Calculated properties

Within r2SCAN, hexagonal Ba₅Al₅Si (barium aluminum silicide) [No. 187] is found to have a (ρλ)_max (worst transport axis) of 63.8 ×10⁻¹⁶ Ω m². Within r2SCAN, Eu2RhAl4Ge2 [I4/mmm] is found to have a (ρλ)_max (worst transport axis) of 175 ×10⁻¹⁶ Ω m².